## yttrium scandium antimonide YSc5Sb6 (space group C2/m, No. 12)
r²SCAN+rVV10 results
stiffness coefficient c46: 19.9 GPa

## La2SrTe2F4 (space group I4/mmm, No. 139)
PBEsol results
hole effective mass (harmonic mean over directions): 0.420 m₀
G_VRH: 39.93 GPa
Young's modulus (Voigt–Reuss–Hill average): 101.5 GPa
elastic modulus C11: 124.2 GPa
elastic modulus C12: 52.84 GPa

## sodium lithium osmium oxide Na4LiOsO6 (space group C2/m, No. 12)
r²SCAN results
modulus of the Os atomic spin moment with SO coupling: 0.37 Bohr magnetons

## Cu2In2SeS3 (space group C2)
r²SCAN+rVV10 results
volumetric mass density: 5.09 g/cm3
energy above the convex hull of competing phases: 2 meV/atom
energy of cohesion: 3.78 eV/atom

## ordered Cd0.2Zn0.8Se0.8Te0.2 (space group Imm2, No. 44)
r²SCAN+rVV10 results
average volume per atom: 24.6 Å3/atom

## americium technetium oxide AmTc2O8 (space group P-3m1, No. 164)
HSE06 results
computed band gap in one spin channel: 4.44 eV

## ordered Ga0.75Al0.25P (space group I-42m, No. 121), lithium at the gallium position
the study of a defect (r²SCAN, against HSE06's band edges, with one trapped carrier's self-interaction removed) results
E_form (mid-gap Fermi level, growth conditions favoring the defect): 1.54 eV

## ordered Ba0.25Sr0.75BiO3 (space group P1, No. 1)
r²SCAN results
K/G: 2.23
longitudinal speed of sound: 5.02 km s⁻¹
v_t: 2.66 km s⁻¹
mean acoustic wave velocity: 2.97 km s⁻¹
characteristic Debye temperature Θ: 353 K
glass limit of κ_lat: 0.91 W/m-K

## cobalt germanide Co7Ge (space group Fm-3m, No. 225)
HSE06 results
net spin moment: 1.48 μ_B/atom

## InAgGeTe4 (space group I-4, No. 82), at 300 kelvin
r²SCAN+rVV10 results
lattice heat conductivity: 2.2 W/m-K
isotope-pure lattice thermal conductivity (LTC): 2.3 W/m-K
phonon thermal conductivity κ_ph in grains of size 100 nm: 1.4 W/m-K
phonon thermal diffusivity D_ph: 1.8 mm²/s
C_V: 1.25 MJ/(m³ K)
anharmonic phonon linewidth as a percentage of phonon frequency (weighted by heat capacity): 1.4

## Sc-Mn-Co compound Sc2Mn3Co (space group C2/m, No. 12)
r²SCAN+SOC results
magnetocrystalline anisotropy energy per unit volume: 0.84 MJ/m³
E_MAE: 0.12 meV per magnetic atom
anisotropy field: 7.2 T
magnetic hardness parameter κ: 3.50
theoretical limit of the magnetic energy product (BH)_max: 17 kJ/m³
spin magnetization: 0.29 T

## Cs2KMnC6N6 (space group P21/c, No. 14)
r²SCAN results
stiffness coefficient c11: 19.1 GPa
stiffness coefficient c12: 15.6 GPa
stiffness coefficient c13: 10.9 GPa
stiffness coefficient c22: 28.0 GPa
stiffness coefficient c23: 10.1 GPa
stiffness coefficient c33: 25.4 GPa